TiVInC in P63mc | HSE | average volume per atom: 14.0 Å³ per atom